Simulation summary

- PuSn2 (I41/amd): r2SCAN total spin moment 0.00 μB per formula unit
- tetragonal RhBaK₂O₄ (I4̄m2): r2SCAN total spin moment 0.00 μB per formula unit
- monoclinic Al₃VSr₂O₈ (P2₁): PBE+U (remark: another spin order may be lower) total spin moment 2.00 μB per formula unit
- monoclinic NaGeVO₅ (C2/c): PBE+U total spin moment 0.00 μB per formula unit
- orthorhombic RhLaSi₂ (Cmcm): r²SCAN+rVV10 total spin moment 0.00 μB per formula unit
- tetragonal Ti₂Na₂Sb₂O (I4/mmm): PBE total spin moment 0.43 μB per formula unit
- KY3ThCoNi2C9 (Pmn21): r2SCAN total spin moment 0.00 μB per formula unit
- tetragonal Ni₂MnMgN (P4/mmm): LAK (remark: another spin order may be lower) total spin moment 3.98 μB per formula unit
- rhombohedral Sn₄InSc₇Se₁₆ (R3m): r²SCAN+rVV10 total spin moment 0.00 μB per formula unit
- rhombohedral TaTe₂ (tantalum ditelluride) (R3m): r²SCAN+rVV10 total spin moment 0.00 μB per formula unit
- triclinic W₄VMnSe₁₂ (P1): r²SCAN+rVV10 total spin moment 0.13 μB per formula unit
- monoclinic Cd₁₆Hg₁₆O₃₁Te (Cm): r2SCAN total spin moment 0.00 μB per formula unit
- orthorhombic Hf₂BiRbO₆ (Pmc2₁): r2SCAN total spin moment 0.00 μB per formula unit
- orthorhombic HgAu₃V₁₀Nb₂ (Fmm2): r2SCAN (remark: the magnetic order is undecided) total spin moment 0.00 μB per formula unit
- La2O2(CO3) (Ama2): PBE total spin moment 0.00 μB per formula unit
- Fe2Co3Pt5 (P4/mmm): PBEsol (remark: another spin order may be lower) total spin moment 13.22 μB per formula unit